Within the study of doping limits (r2SCAN, against HSE06's band edges), LiCuGaAlS4 (I-4) is found to have a p-type doping limit above the valence-band top of 0.19 eV and a n-type doping limit below the conduction-band bottom of 1.32 eV. Within the study of doping limits (r2SCAN, against HSE06's band edges), chalcopyrite In0.5Al0.5As (I-42d) is found to have a p-type doping limit above the valence-band top of -0.34 eV and a n-type doping limit below the conduction-band bottom of -0.53 eV.